Computed values

MgSiAsP in Cc was studied in r2SCAN meta-GGA, where its bulk over shear modulus equals 2.07, its longitudinal sound speed equals 6.31 km/s, its transverse sound speed equals 3.42 km/s, its mean sound speed equals 3.82 km/s, its Debye temperature equals 405 K and its minimum lattice thermal conductivity equals 0.93 W/(m K).
Within r2SCAN meta-GGA, Hf2TiNi4Sb4 in I-42m is found to have a bulk over shear modulus of 1.72, a longitudinal sound speed of 4.97 km/s, a transverse sound speed of 2.84 km/s, a mean sound speed of 3.16 km/s, a Debye temperature of 350 K and a minimum lattice thermal conductivity of 0.82 W/(m K).
Ca6MgIn in I4/mmm was studied in r2SCAN meta-GGA (remark: metallic, and in good metals electrons carry most of the heat), where its bulk over shear modulus equals 1.63, its longitudinal sound speed equals 4.37 km/s, its transverse sound speed equals 2.54 km/s, its mean sound speed equals 2.82 km/s, its Debye temperature equals 254 K and its minimum lattice thermal conductivity equals 0.48 W/(m K).
Ni₄GdB in P6/mmm was studied in r2SCAN meta-GGA (remark: metallic, and in good metals electrons carry most of the heat), where its bulk over shear modulus equals 2.09, its longitudinal sound speed equals 5.56 km/s, its transverse sound speed equals 3.00 km/s, its mean sound speed equals 3.35 km/s, its Debye temperature equals 433 K and its minimum lattice thermal conductivity equals 1.2 W/(m K).